Computed values

- indium(II) telluride [Immm]: PET-OMAD-S (machine-learned potential) unit cell volume 231.7 Å³, number of formula units Z 4
- GdCd3 [P63/mmc]: PBEsol unit cell volume 182.6 Å³, number of formula units Z 2
- hafnium digermanide [Cmcm]: r2SCAN+rVV10 unit cell volume 211.2 Å³, number of formula units Z 4
- Na4Ta3SbO12 [P-1]: PBE unit cell volume 240.8 Å³, number of atoms in the cell 20
- Mg4TaO5 [I4/m]: PBEsol unit cell volume 197.4 Å³, number of formula units Z 2
- AgCuSn [I4/mmm]: PET-MAD-S 1.6 (machine-learned potential) unit cell volume (12 atoms) 221.0 Å³, volume per atom 18.42 Å³
- barium dihydroxide [P-3m1]: r2SCAN unit cell volume (Z = 1) 76.45 Å³
- Cs3AuI2 [Immm]: r2SCAN+rVV10 unit cell volume (12 atoms) 634.9 Å³